Calculations on Ca4Al6O12Te in I-43m with DFT (r2SCAN) yield a unit cell volume (46 atoms) of 768.7 Å³ and a volume per atom of 16.71 Å³.
Calculations on Al4CdAs4S in No. 8 with DFT (r2SCAN) yield a unit cell volume of 463.0 Å³ and a number of atoms in the cell of 20.
With DFT (r2SCAN), we obtain for TaNb2TiC4 in No. 47 a unit cell volume (Z = 1) of 87.68 Å³ and a volume per atom of 10.96 Å³.
With DFT (r2SCAN), we obtain for MoTi3C4 in No. 166 a unit cell volume (hexagonal axes, Z = 3) of 243.6 Å³ and a volume per atom of 10.15 Å³.
With vdW-DF2, we obtain for PdMoV2 in No. 123 a unit cell volume (4 atoms) of 62.33 Å³.
With DFT (r2SCAN), we obtain for BiPb2TaO6 in Pmm2 a unit cell volume of 168.8 Å³, a number of formula units Z of 1 and a volume per atom of 16.88 Å³.
Calculations on Ra4Ba2As3I3 in No. 2 with DFT (r2SCAN) yield a unit cell volume (Z = 1) of 538.6 Å³ and a volume per atom of 44.89 Å³.
With AM05, we obtain for InLaLi2Te4 in No. 10 a unit cell volume (8 atoms) of 229.1 Å³.
With PET-OMat-S (machine-learned potential), we obtain for HgPb4S3Se2 in No. 107 a unit cell volume of 546.8 Å³ and a number of atoms in the cell of 20.
With HSE12+SOC, we obtain for WScCa2O6 in No. 12 a unit cell volume of 241.2 Å³, a number of atoms in the cell of 20 and a volume per atom of 12.06 Å³.
With DFT (PBEsol), we obtain for Y3In in P4/mmm a unit cell volume of 114.5 Å³ and a number of formula units Z of 1.
Calculations on fluorite-type CuAl2 with DFT (PBEsol) yield a unit cell volume (12 atoms) of 188.1 Å³.
Calculations on Nowotny–Juza lithium zinc nitride with BEEF-vdW yield a unit cell volume of 121.3 Å³ and a number of formula units Z of 4.
With DFT (PBE), we obtain for BiAg2NaTe4 in No. 121 a unit cell volume of 601.0 Å³ and a number of formula units Z of 2.
Calculations on TiPbS3 in No. 221 with DFT (r2SCAN) yield a unit cell volume (Z = 1) of 107.9 Å³ and a volume per atom of 21.57 Å³.
With DFT (PBEsol), we obtain for CSi3 in No. 166 a unit cell volume (hexagonal axes) of 340.2 Å³ and a number of atoms in the cell of 24.
Calculations on CoNi2Ge4 in C2/m with MACE-MPA-0 (machine-learned potential) yield a unit cell volume (14 atoms) of 202.8 Å³.
Calculations on InGa3Sb2N6 in P3m1 with PET-OMAD-S (machine-learned potential) yield a unit cell volume of 169.3 Å³ and a number of formula units Z of 1.
Calculations on AuAg3Br4 in No. 111 with vdW-DF-cx yield a unit cell volume of 202.0 Å³, a number of atoms in the cell of 8 and a volume per atom of 25.25 Å³.
With DFT (r2SCAN), we obtain for sodium metaborate in No. 167 a unit cell volume (hexagonal axes) of 773.3 Å³ and a number of formula units Z of 18.
Calculations on Mn2PAsS6 in No. 8 with rev-vdW-DF2 yield a unit cell volume of 400.7 Å³ and a number of atoms in the cell of 20.
With optB88-vdW, we obtain for Pb5S3Se2 in No. 166 a unit cell volume (hexagonal axes) of 876.3 Å³, a number of formula units Z of 3 and a volume per atom of 29.21 Å³.
With DFT-LDA, we obtain for AlRhMo6 in No. 200 a unit cell volume of 117.2 Å³, a number of atoms in the cell of 8 and a volume per atom of 14.64 Å³.
Calculations on ZnLi2SiS2Te2 in No. 5 with PET-OMat-S (machine-learned potential) yield a unit cell volume (Z = 2) of 381.2 Å³.